Calculations on tetragonal YSn3 (No. 139) with r²SCAN yield a calculated bandgap energy of 0.00 eV.